trigonal ScAlTeO6 (P-31c), Sc-site vacancy / r²SCAN with HSE06 band edges / ε(-3/-2) − E_v: 2.13 eV / E_c − ε(-3/-2): 3.16 eV
In(110) [I4/mmm]/CaH2(100) [Pnma] / r²SCAN+rVV10 (remark: this method failed a lab check: work of separation) / W_sep: 0.510 J m-2
AgCu2AsS4 (I-42m), electrons / r²SCAN + SOC (remark: The undoped crystal's own electrons and holes change the coefficient by 10 μV/K or more up to 10¹⁸ per cm³ at 600 K and up to 10¹⁹ at 900 K, and the second set's often at heavier doping and lower temperature too. Those values hang on the gap, and on giving electrons and holes the same relaxation time. r2SCAN usually makes a gap too narrow. HSE06 gives these bands a gap of 1.21 eV) / maximum PF/τ at 300 K with a Seebeck coefficient of at least 100 μV/K in magnitude: 6.0 ×10¹⁰ W/(m K² s)
Sr2ZnBiP (P21/m) / r²SCAN+rVV10 / single-axis rms displacement u_rms (Sr, 0 K): 0.047 Å / single-axis rms displacement u_rms (Zn, 0 K): 0.050 Å / single-axis rms displacement u_rms (Bi, 0 K): 0.037 Å / single-axis rms displacement u_rms (P, 0 K): 0.053 Å